- Na11CuSi12O12N12 [P1]: r2SCAN+rVV10 stabilisation energy of the self-trapped hole relative to the delocalised hole 1.24 eV, self-trapped hole level depth 2.39 eV